First-principles data

silicon monoselenide (Cm, no. 8), in the SiTe lattice by DFT-HSE06 (remark: doubtful) → theoretical band gap 0.6 eV
RbBa2CrBr8 (P2/m, no. 10) by r²SCAN+U+rVV10 → theoretical band gap 2.1 eV